First-principles data

At the r2SCAN+rVV10 level, amorphous In74Hf21Sn5 oxide (remark: a learned potential made the glass) shows a specific mass of 7.39 g/cm³.